First-principles data

crystal & symmetry & theory & result \\
\hline
Heusler Mn2VGa & Fm-3m & r²SCAN+D4 & unit cell volume 218.9 Å³; number of atoms in the cell 16 \\
Nb4C2SeSTe2 & Cm, no. 8 & vdW-DF2 & unit cell volume (20 atoms) 402.8 Å³ \\
HfAg$_{2}$ & P6/mmm & N12 & unit cell volume 54.19 Å³; number of atoms in the cell 3 \\
Cs$_{2}$NaUCl$_{6}$ & Fm-3m & OFR2 & unit cell volume (40 atoms) 1249 Å³; volume per atom 31.23 Å³ \\
YOI & P4/nmm & PBE+D3(BJ) & unit cell volume 139.4 Å³; number of atoms in the cell 6; volume per atom 23.23 Å³ \\
VPd$_{7}$ & I4/mmm & SevenNet-l3i5 (machine-learned potential) & unit cell volume (Z = 2) 242.6 Å³; volume per atom 15.17 Å³ \\
Li4Rh8SbTe3 & Pm-3m & r²SCAN+rVV10 & unit cell volume (16 atoms) 232.6 Å³ \\
TaRe$_{2}$Si & Fm-3m & r2SCAN & unit cell volume 235.4 Å³; number of atoms in the cell 16; volume per atom 14.71 Å³ \\